DFT results

LaPt2BeSi (lanthanum platinum beryllium silicide) (P4/nmm) | DFT (PBE) | cell volume V: 175.9 Å³ | number of formula units Z: 2 | volume per atom: 17.59 Å³
intermetallic Nb2PdAl3 (P63/mmc) | DFT (r2SCAN) | unit cell volume (Z = 2): 187.2 Å³
Sc2HfO2 (Immm) | DFT (PBEsol) | unit-cell volume: 132.7 Å³ | number of formula units Z: 2
CaCrBr6 (calcium chromium bromide) (R-3) | DFT (PBEsol) | unit-cell volume (hexagonal axes, 24 atoms): 653.7 Å³